Within r²SCAN, Sr$_2$OsO$_5$(OH) [P1] is found to have a m$_e$* (DOS) of 3.6 mₑ, an electron effective density of states (Nc) at room temperature of 1.7e+20 cm⁻³, an energy separation to the next conduction band of the same spin of 0.24 eV, a m$_h$ of 12 mₑ, a hole DOS effective mass of 9.7 mₑ and a VB effective density of states at room temperature of 7.6e+20 cm⁻³.
Within r2SCAN+rVV10, Rb$_4$Au$_2$IBr [P2/m] is found to have a m$_e$* (DOS) of 0.83 mₑ, an electron effective density of states (Nc) at room temperature of 1.9e+19 cm⁻³, a gap to the next-higher conduction band of 0.04 eV, a m$_h$ of 5.6 mₑ, a hole DOS effective mass of 5.9 mₑ and a VB effective density of states at room temperature of 3.6e+20 cm⁻³.
Within r²SCAN, Zn$_8$O$_2$(BO$_3$)$_3$(OH)$_3$ [R32] is found to have a m$_e$* (DOS) of 0.44 mₑ, an electron effective density of states (Nc) at room temperature of 7.3e+18 cm⁻³, a gap to the next-higher conduction band of 2.73 eV, a m$_h$ of 10 mₑ, a hole DOS effective mass of 13 mₑ and a VB effective density of states at room temperature of 1.2e+21 cm⁻³.
Within r²SCAN, strontium metatantalate [Pnma] is found to have a m$_e$* (DOS) of 1.5 mₑ, an electron effective density of states (Nc) at room temperature of 4.6e+19 cm⁻³, a gap to the next-higher conduction band of 0.13 eV, a m$_h$ of 7.9 mₑ, a hole DOS effective mass of 9.0 mₑ and a VB effective density of states at room temperature of 6.8e+20 cm⁻³.
C$_{12}$H$_{22}$Co$_5$O$_{14}$ [P-1] was studied in r2SCAN+rVV10, where its m$_e$* (DOS) equals 15 mₑ, its electron effective density of states (Nc) at room temperature equals 1.5e+21 cm⁻³, its energy separation to the next conduction band of the same spin equals 0.02 eV, its energy of the opposite-spin conduction band minimum above the CBM equals 0.01 eV, its m$_h$ equals 47 mₑ and its hole DOS effective mass equals 10 mₑ.
Within r²SCAN, Ho$_2$Be$_2$GeO$_7$ [P-42$_1$m] is found to have a m$_e$* (DOS) of 0.49 mₑ, an electron effective density of states (Nc) at room temperature of 8.5e+18 cm⁻³ and a gap to the next-higher conduction band of 0.95 eV.
Within r²SCAN, K3Li2PtF9 [P-3m1] is found to have a m$_e$* (DOS) of 8.1 mₑ, an electron effective density of states (Nc) at room temperature of 5.8e+20 cm⁻³, a gap to the next-higher conduction band of 0.12 eV, a m$_h$ of 12 mₑ, a hole DOS effective mass of 24 mₑ and a VB effective density of states at room temperature of 3e+21 cm⁻³.
gold monocyanide [P6mm] was studied in r2SCAN+rVV10, where its m$_e$* (DOS) equals 0.49 mₑ, its electron effective density of states (Nc) at room temperature equals 8.6e+18 cm⁻³, its gap to the next-higher conduction band equals 3.76 eV, its m$_h$ equals 0.86 mₑ, its hole DOS effective mass equals 6.0 mₑ and its VB effective density of states at room temperature equals 3.7e+20 cm⁻³.
Within r2SCAN+rVV10, B1 calcium polonide is found to have a m$_e$* (DOS) of 0.95 mₑ, an electron effective density of states (Nc) at room temperature of 2.3e+19 cm⁻³, a gap to the next-higher conduction band of 1.77 eV, a m$_h$ of 0.54 mₑ, a hole DOS effective mass of 0.99 mₑ and a VB effective density of states at room temperature of 2.5e+19 cm⁻³.
Within r2SCAN+rVV10, bismuth tellurium bromide [P3m1] is found to have a m$_e$* (DOS) of 0.26 mₑ, an electron effective density of states (Nc) at room temperature of 3.4e+18 cm⁻³, a gap to the next-higher conduction band of 0.78 eV, a m$_h$ of 0.85 mₑ, a hole DOS effective mass of 1.6 mₑ and a VB effective density of states at room temperature of 5e+19 cm⁻³.
Within r2SCAN+rVV10, C$_8$H$_{18}$Si$_2$ [P2$_1$/c] is found to have a m$_e$* (DOS) of 2.7 mₑ, an electron effective density of states (Nc) at room temperature of 1.1e+20 cm⁻³, a gap to the next-higher conduction band of 0.00 eV, a m$_h$ of 9.9 mₑ, a hole DOS effective mass of 7.9 mₑ and a VB effective density of states at room temperature of 5.6e+20 cm⁻³.
C18H17BrO4 [P-1] was studied in r2SCAN+rVV10, where its m$_e$* (DOS) equals 4.4 mₑ, its electron effective density of states (Nc) at room temperature equals 2.3e+20 cm⁻³, its gap to the next-higher conduction band equals 0.02 eV, its m$_h$ equals 13 mₑ, its hole DOS effective mass equals 9.8 mₑ and its VB effective density of states at room temperature equals 7.7e+20 cm⁻³.
Within r²SCAN, CaCuO2 [P4/mmm] is found to have a m$_e$* (DOS) of 1.6 mₑ, an electron effective density of states (Nc) at room temperature of 5.1e+19 cm⁻³, an energy separation to the next conduction band of the same spin of 4.28 eV, a m$_h$ of 0.45 mₑ, a hole DOS effective mass of 3.9 mₑ and a VB effective density of states at room temperature of 2e+20 cm⁻³.
KTlCuBr6 [P1] was studied in r2SCAN+rVV10, where its m$_e$* (DOS) equals 7.4 mₑ, its electron effective density of states (Nc) at room temperature equals 5.1e+20 cm⁻³, its energy separation to the next conduction band of the same spin equals 0.42 eV, its m$_h$ equals 15 mₑ, its hole DOS effective mass equals 9.8 mₑ and its VB effective density of states at room temperature equals 7.7e+20 cm⁻³.
Within r²SCAN, α-zinc metaphosphate [C2/c] is found to have a m$_e$* (DOS) of 0.47 mₑ, an electron effective density of states (Nc) at room temperature of 8.2e+18 cm⁻³, a gap to the next-higher conduction band of 1.82 eV, a m$_h$ of 4.7 mₑ, a hole DOS effective mass of 7.7 mₑ and a VB effective density of states at room temperature of 5.3e+20 cm⁻³.
Within r2SCAN+rVV10, vanadium(IV) sulfide [P-6m2] is found to have a m$_e$* (DOS) of 7.6 mₑ, an electron effective density of states (Nc) at room temperature of 5.2e+20 cm⁻³, an energy separation to the next conduction band of the same spin of 0.60 eV, a m$_h$ of 1.5 mₑ, a hole DOS effective mass of 1.8 mₑ and a VB effective density of states at room temperature of 6.1e+19 cm⁻³.